First-principles data

crystal; space group; method; r2SCAN band gap before spin-orbit correction [eV]
Br1 C1 Cl1 N2 Sr2; Cm; DFT-r2SCAN; 4.68